First-principles data

| formula | theory | remark | result |
|---|---|---|---|
| F-43m BAs(110) on Fd-3m Ge(110), fit 2 | r2SCAN+rVV10 | - | work of interfacial separation 1.99 J/m^2; closest atomic contact across the interface 2.03 Å; interfacial dipole 0.402 eV |
| Ba2ZnSb2(010) covered by NbGe2(10-10) | r2SCAN+rVV10 | this method failed a lab check: work of separation | work of interfacial separation 1.08 J/m^2 |